* monolayer MoSSe (Se side down) on Ti2CCl2: r²SCAN+rVV10 unrelaxed work of separation W$_{sep}$ 0.303 J m⁻², monolayer–substrate separation 3.29 Å, work function Φ of the contact 4.621 eV, vacuum level with the sheet relative to that without it 0.876 eV
* ZrS$_3$ monolayer supported on Ag(110): r²SCAN+rVV10 unrelaxed work of separation W$_{sep}$ 0.702 J m⁻², monolayer–substrate separation 2.474 Å, work function Φ of the contact 4.161 eV, vacuum level with the sheet relative to that without it 0.532 eV
* phosphorene monolayer supported on In(101): r²SCAN+rVV10 unrelaxed work of separation W$_{sep}$ 0.514 J m⁻², monolayer–substrate separation 3.109 Å, work function Φ of the contact 3.959 eV, vacuum level with the sheet relative to that without it 0.475 eV
* TiS$_3$ monolayer supported on 1T-TaS$_2$: r²SCAN+rVV10 unrelaxed work of separation W$_{sep}$ 0.301 J m⁻², monolayer–substrate separation 3.28 Å, work function Φ of the contact 5.20 eV
* HfS$_2$ monolayer supported on Co(10$\bar{1}$0): r²SCAN+rVV10 unrelaxed work of separation W$_{sep}$ 1.410 J m⁻², monolayer–substrate separation 1.701 Å, work function Φ of the contact 4.838 eV, vacuum level with the sheet relative to that without it 0.149 eV
* WSSe monolayer (Se side down) supported on Hf(0001): r²SCAN+rVV10 unrelaxed work of separation W$_{sep}$ 1.800 J m⁻², monolayer–substrate separation 2.076 Å, work function Φ of the contact 4.519 eV, vacuum level with the sheet relative to that without it 0.146 eV
* InSe monolayer supported on Ir(100): r²SCAN+rVV10 unrelaxed work of separation W$_{sep}$ 2.025 J m⁻², monolayer–substrate separation 2.292 Å, work function Φ of the contact 5.748 eV, vacuum level with the sheet relative to that without it -1.005 eV
* monolayer HfS2 on Au(110): r²SCAN+rVV10 unrelaxed work of separation W$_{sep}$ 0.727 J m⁻², monolayer–substrate separation 2.416 Å, work function Φ of the contact 5.036 eV, vacuum level with the sheet relative to that without it 0.053 eV
* Bi$_2$Te$_3$ monolayer supported on Cu(111): r²SCAN+rVV10 unrelaxed work of separation W$_{sep}$ 1.14 J m⁻², monolayer–substrate separation 2.29 Å, work function Φ of the contact 4.94 eV, vacuum level with the sheet relative to that without it -0.629 eV
* SnSe monolayer supported on V(100): r²SCAN+rVV10 (remark: the sheet didn't stay whole) unrelaxed work of separation W$_{sep}$ 4.467 J m⁻², work function Φ of the contact 3.880 eV, vacuum level with the sheet relative to that without it 0.708 eV
* MoSe$_2$ monolayer supported on Ti(11$\bar{2}$0): r²SCAN+rVV10 (remark: the sheet didn't stay whole) unrelaxed work of separation W$_{sep}$ 3.621 J m⁻², monolayer–substrate separation 1.964 Å, work function Φ of the contact 3.288 eV, vacuum level with the sheet relative to that without it 1.423 eV
* MoTe$_2$ monolayer supported on Sb(01$\bar{1}$2): r²SCAN+rVV10 unrelaxed work of separation W$_{sep}$ 0.387 J m⁻², monolayer–substrate separation 3.46 Å, work function Φ of the contact 4.25 eV, vacuum level with the sheet relative to that without it 0.0591 eV
* ZrS$_3$ monolayer supported on Sb(01$\bar{1}$2): r²SCAN+rVV10 unrelaxed work of separation W$_{sep}$ 0.347 J m⁻², work function Φ of the contact 4.236 eV
* GaS monolayer supported on Zr(0001): r²SCAN+rVV10 (remark: the sheet didn't stay whole) unrelaxed work of separation W$_{sep}$ 5.836 J m⁻², monolayer–substrate separation 1.832 Å, work function Φ of the contact 4.348 eV, vacuum level with the sheet relative to that without it 0.702 eV
* MoSe$_2$ monolayer supported on CoSi$_2$(111): r²SCAN+rVV10 unrelaxed work of separation W$_{sep}$ 0.409 J m⁻², monolayer–substrate separation 3.04 Å, work function Φ of the contact 5.27 eV, vacuum level with the sheet relative to that without it -0.274 eV
* monolayer MoS2 on Sb(0001): r²SCAN+rVV10 unrelaxed work of separation W$_{sep}$ 0.267 J m⁻², monolayer–substrate separation 3.39 Å, work function Φ of the contact 4.23 eV, vacuum level with the sheet relative to that without it 0.203 eV
* monolayer α-In2Se3 (tetrahedral In down) on HfTe2: r²SCAN+rVV10 unrelaxed work of separation W$_{sep}$ 0.263 J m⁻², monolayer–substrate separation 3.32 Å, work function Φ of the contact 4.88 eV, vacuum level with the sheet relative to that without it 1.36 eV
* PbI$_2$ monolayer supported on Ga(010): r²SCAN+rVV10 unrelaxed work of separation W$_{sep}$ 0.247 J m⁻², monolayer–substrate separation 3.341 Å, work function Φ of the contact 4.826 eV
* GaS monolayer supported on Pt(111): r²SCAN+rVV10 unrelaxed work of separation W$_{sep}$ 0.783 J m⁻², monolayer–substrate separation 2.40 Å, work function Φ of the contact 5.88 eV, vacuum level with the sheet relative to that without it -1.25 eV
* WSi$_2$N$_4$ monolayer supported on Sc(0001): r²SCAN+rVV10 unrelaxed work of separation W$_{sep}$ 0.588 J m⁻², monolayer–substrate separation 2.332 Å, work function Φ of the contact 3.610 eV, vacuum level with the sheet relative to that without it -0.747 eV
* MoS$_2$ monolayer supported on Re(0001): r²SCAN+rVV10 unrelaxed work of separation W$_{sep}$ 1.683 J m⁻², monolayer–substrate separation 2.366 Å, work function Φ of the contact 5.058 eV, vacuum level with the sheet relative to that without it -0.337 eV
* SnSe monolayer supported on Td-WTe$_2$: r²SCAN+rVV10 unrelaxed work of separation W$_{sep}$ 0.365 J m⁻², monolayer–substrate separation 3.131 Å, work function Φ of the contact 4.713 eV, vacuum level with the sheet relative to that without it -0.063 eV
* MoS$_2$ monolayer supported on Bi(01$\bar{1}$2): r²SCAN+rVV10 unrelaxed work of separation W$_{sep}$ 0.362 J m⁻², monolayer–substrate separation 3.47 Å, work function Φ of the contact 4.22 eV
* monolayer GeS on NbC(100): r²SCAN+rVV10 unrelaxed work of separation W$_{sep}$ 0.866 J m⁻², monolayer–substrate separation 2.848 Å, work function Φ of the contact 3.708 eV, vacuum level with the sheet relative to that without it 0.066 eV